| compound | space group | theory | result |
|---|---|---|---|
| cubic zinc indium sulfide | Fd-3m | DFT (r2SCAN) | phonon-induced slope of E_g(T) at 300 K without thermal expansion -0.45 meV/K; fixed-lattice el-ph contribution to ΔE_g(ZPR) -133 meV; explicit electron-phonon contribution to the E_g shift at 300 K (zero-point plus thermal) -222 meV |
| ordered In0.75Al0.25N | Cm | DFT (r2SCAN) | rate of change of band-gap energy with temperature at 300 K -0.28 meV/K; band gap ZPR -145 meV; E_g(300 K) − E_g(static lattice) -193 meV; E_g(300 K) − E_g(0 K) -48 meV; ⟨ε_∞⟩ 6.80 |